Computed values

Compound; Space group; Theory; Mean linear thermal expansion (100 K) [ppm/K]; Mean linear thermal expansion (200 K) [ppm/K]; Mean linear thermal expansion (300 K) [ppm/K]; Mean linear thermal expansion (400 K) [ppm/K]; Mean linear thermal expansion (500 K) [ppm/K]; Mean linear thermal expansion (700 K) [ppm/K]; lab value
2H-niobium diselenide; -; r2SCAN+rVV10; 6.7; 8.2; 8.4; 8.3; 8.1; 7.7; -
orthorhombic CuGe2P3; Imm2; r2SCAN; 2.4; 5.7; 7.1; 7.6; 7.9; 8.2; CuGe2P3 (phase not stated): linear thermal expansion coefficient 8.21 10⁻⁶/K (300 K)